Simulation summary

r2SCAN+rVV10 gives CsMgP7 (space group P212121, orthorhombic) a cell volume of 981.4 Å³ and a number of atoms in the cell of 36.

DFT-PBEsol gives spinel GaV2O4 (space group Fd-3m, cubic) a cell volume of 571.2 Å³, a number of atoms in the cell of 56 and a volume per atom of 10.20 Å³.

DFT-PBEsol predicts that MgCd2Zn2S5 (space group R3m) has a cell volume (hexagonal axes) of 659.7 Å³ and a number of formula units Z of 3.

DFT-PBEsol predicts that Ca3Zn2Ga (space group P4/mmm, tetragonal) has a cell volume of 141.4 Å³ and a number of formula units Z of 1.

PET-MAD-S 1.6 (machine-learned potential) predicts that InSc2N3 (space group Cmcm, orthorhombic) has a cell volume (Z = 4) of 331.0 Å³ and a volume per atom of 13.79 Å³.

WC predicts that V3Cr (space group P4/mmm) has a cell volume (Z = 1) of 49.83 Å³.

DFT-r2SCAN predicts that InAl2P2Sb (space group Cm, monoclinic) has a cell volume (12 atoms) of 298.0 Å³.

HSE12s gives ScZnIn (space group F-43m, cubic) a cell volume of 260.9 Å³ and a number of formula units Z of 4.

DFT-r2SCAN gives CuTa2S4 (space group R3m, rhombohedral) a cell volume (hexagonal axes) of 377.2 Å³, a number of formula units Z of 3 and a volume per atom of 17.96 Å³.

EAM (force field) predicts that PtAu3Pd2Cu6 (space group I4mm, tetragonal) (remark: doubtful: it relaxed to a cell whose proportions differ from the given one's by over 8%) has a cell volume (24 atoms) of 330.4 Å³.

DFT-r2SCAN gives Mg2Ga2O5 (space group P-1) a cell volume (36 atoms) of 357.5 Å³.

HSE06+D3 predicts that beryllium bromide (BeBr2) (space group Ibam, orthorhombic) has a cell volume of 310.2 Å³ and a number of formula units Z of 4.

MS-B86bl predicts that BaPbScTiO6 (space group F-43m, cubic) (remark: doubtful) has a cell volume of 547.5 Å³, a number of formula units Z of 4 and a volume per atom of 13.69 Å³.

DFT-HSE06 predicts that Ga4Sn2TeS (space group I-4, tetragonal) has a cell volume (16 atoms) of 441.2 Å³.

TPSS gives SnHfO3 (space group P21/m, monoclinic) a cell volume (Z = 2) of 145.1 Å³.

DFT-PBEsol predicts that InGaN2 (space group Pmc21, orthorhombic) has a cell volume of 106.3 Å³, a number of atoms in the cell of 8 and a volume per atom of 13.29 Å³.

DFT-r2SCAN predicts that CsAg3Cu4Al8Te16 (space group I-4, tetragonal) has a cell volume of 1946 Å³ and a number of atoms in the cell of 64.

DFT-r2SCAN predicts that antifluorite Mg2Sn (space group Fm-3m) has a cell volume (12 atoms) of 309.1 Å³.

PET-OMat-S (machine-learned potential) gives Ga6AlAs3Sb4 (space group R3m, rhombohedral) a cell volume (hexagonal axes) of 1151 Å³ and a number of formula units Z of 3.

MACE-MPA-0 (machine-learned potential) gives AlZnSbO (space group P4/nmm) a cell volume of 138.6 Å³, a number of atoms in the cell of 8 and a volume per atom of 17.32 Å³.

PET-OMat-S (machine-learned potential) gives VIr (space group Cmcm, orthorhombic) a cell volume (Z = 8) of 222.6 Å³.

MACE-MPA-0 (machine-learned potential) predicts that YNiBC (space group P4/nmm, tetragonal) has a cell volume of 97.13 Å³, a number of formula units Z of 2 and a volume per atom of 12.14 Å³.

DFT-PBE gives orthorhombic potassium thioantimonate a cell volume of 984.6 Å³ and a number of atoms in the cell of 32.

MACE-MPA-0 (machine-learned potential) gives MgZn4S3Se2 (space group R3m, rhombohedral) a cell volume (hexagonal axes, 30 atoms) of 667.9 Å³ and a volume per atom of 22.26 Å³.

r2SCAN+rVV10 predicts that HgBeO2 (space group P41212, tetragonal) has a cell volume (Z = 4) of 175.0 Å³ and a volume per atom of 10.94 Å³.

r2SCAN+rVV10 gives W3TeS5 (space group P-62m, hexagonal) a cell volume of 352.1 Å³ and a number of atoms in the cell of 18.

DFT-r2SCAN gives LiGaS2 (space group I-42d) a cell volume of 319.5 Å³ and a number of atoms in the cell of 16.

MACE-MPA-0 (machine-learned potential) gives Y2SiGeO7 (space group P21/m, monoclinic) a cell volume of 303.0 Å³ and a number of formula units Z of 2.

DFT-r2SCAN predicts that rock-salt vanadium nitride has a cell volume (8 atoms) of 69.47 Å³ and a volume per atom of 8.684 Å³.

DFT (LDA) predicts that Mg2ZnO3 (space group I4/mmm) has a cell volume (Z = 2) of 112.1 Å³ and a volume per atom of 9.342 Å³.

DFT-PBEsol gives copper germanide (Cu3Ge) (space group I4/mmm, tetragonal) a cell volume (8 atoms) of 97.75 Å³.

HSE06+D3 predicts that niobium pentabromide (NbBr5) (space group P63/mmc, hexagonal) has a cell volume (12 atoms) of 428.5 Å³ and a volume per atom of 35.71 Å³.